crystal; space group; theory; E_hull [meV/atom]; cohesive energy (E_coh) [eV atom⁻¹]; calculated density [g/cc]
orthorhombic strontium disulfide; Immm; r²SCAN+rVV10; 76; 4.28; 3.19
monoclinic LiLuCl4; P2/c; r²SCAN+rVV10; 5; 4.36; 3.87